DFT results

According to r²SCAN, a neutral v(Sn) center in Ti3SnO7 (P2_1/m) (μ_Sn at the Sn-rich limit) (remark: Another defect let the crystal relax to a form that is 3 meV per atom lower, so the crystal is unstable at 0 K) has a change in total magnetization of 0.0 μB.
According to r²SCAN, a neutral v(Cd) center in hawleyite (CdS) (μ_Cd at the Cd-rich limit) has a change in total magnetization of 0.0 μB.
At the r2SCAN+U level, a neutral O vacancy in Ni(VO)2(PO4)2·4H2O (I4/m) (site 8h at 0.2 0.74 0, O-rich) shows a change in total magnetization of 0.0 μB.
According to r2SCAN+U, a neutral v(Sr) center in Sr6YCr(BO3)6 (R-3) (μ_Sr at the Sr-rich limit) has a change in total magnetization of -2 μB.
According to r²SCAN, a neutral Zn vacancy in Sr2ZnGe2O7 (P-421m) (Zn-rich) has a change in total magnetization of 0.0 μB.
At the r²SCAN level, a neutral v(Ge) center in Li4GeO4 (Cmcm) (μ_Ge at the Ge-rich limit) shows a change in total magnetization of 0.0 μB.
According to r²SCAN, a neutral v(Si) center in Si2(CN2)N2 (Aea2) (μ_Si at the Si-rich limit) has a change in total magnetization of 0.0 μB.
According to r²SCAN, a neutral v(O) center in WO3 (P2_1/c) (Wyckoff position 4e at (0.25, 0.18, 0.49), O-rich limit) has a change in total magnetization of 0.0 μB.